Computed values

* CsTiI<sub>3</sub> (space group C2/c): r²SCAN+U+rVV10 unit cell volume (Z = 4) 796.6 Å³
* Ba4Ru3O10 (space group Cmce): rev-vdW-DF2 unit cell volume 997.6 Å³, number of atoms in the cell 68
* Co<sub>2</sub>Si<sub>2</sub>Ge (space group P-3m1): SCAN cell volume 60.56 Å³, number of formula units Z 1
* NaSbSe<sub>2</sub> (space group R-3m): r2SCAN meta-GGA volume of the unit cell (hexagonal axes, Z = 3) 309.0 Å³, volume per atom 25.75 Å³